Calculated properties

crystal; symmetry; theory; width of the photon-energy range with hyperbolic dispersion [eV]; mean interband ε″ (800–2500 nm)
K3Po2S; P-62m; r2SCAN+rVV10; 2.35; 0.14